First-principles data

| compound | space group | method | result |
|---|---|---|---|
| orthorhombic intermetallic V12MnGa3 | Pmmm | r2SCAN | saturation magnetization 0.18 T; spin polarization of the density of states at the Fermi level -30 % |
| Sc9Al3N2 | P-3m1 | r2SCAN | saturation magnetization 0.082 T; spin polarization of the density of states at the Fermi level 37 % |
| cubic Rb2UNpSe6 (rubidium uranium neptunium selenide) | Fm-3m | r²SCAN+rVV10 | saturation magnetization 0.11 T |
| LiTcF6 | Fm-3m | r2SCAN | saturation magnetization 0.20 T |
| Li2CdPuCl8 | P2/m | r²SCAN+U | saturation magnetization 0.16 T |
| tetragonal intermetallic WMnNi2 | I4/mmm | r2SCAN | saturation magnetization 0.55 T; spin polarization of the density of states at the Fermi level -31 % |